Computed values

| Formula | Space group | Method | Remark | Result |
|---|---|---|---|---|
| tetragonal In2Ga3As4Sb | I-4m2, no. 119 | DFT-PBEsol | - | shear modulus (Hill average) 30.06 GPa; Young's modulus (Hill average) 77.04 GPa; elastic constant C11 103.2 GPa; elastic constant C12 28.33 GPa; elastic constant C13 44.49 GPa; elastic constant C33 87.64 GPa |
| monoclinic PrP5 | P2_1/m, no. 11 | r²SCAN + spin-orbit coupling | The undoped crystal's own electrons and holes change the coefficient by 10 μV/K or more up to 10¹⁸ per cm³ at 300 K, up to 10²⁰ at 600 K and up to 10²⁰ at 900 K, and the second set's often at heavier doping and lower temperature too. Those values, of which some even have their sign reversed, hang on the gap, and on giving electrons and holes the same relaxation time. r2SCAN usually makes a gap too narrow. In the DFT code and without spin-orbit coupling, HSE06 gives these bands a gap of 0.53 eV | undoped conductivity over relaxation time (best conducting, 300 K) 0.12 ×10¹⁸ per Ω m s; undoped conductivity over relaxation time (best conducting, 600 K) 1.3 ×10¹⁸ per Ω m s; undoped conductivity over relaxation time (best conducting, 900 K) 3.7 ×10¹⁸ per Ω m s; undoped conductivity over relaxation time (second, 300 K) 0.075 ×10¹⁸ per Ω m s; undoped conductivity over relaxation time (second, 600 K) 0.77 ×10¹⁸ per Ω m s; undoped conductivity over relaxation time (second, 900 K) 2.1 ×10¹⁸ per Ω m s |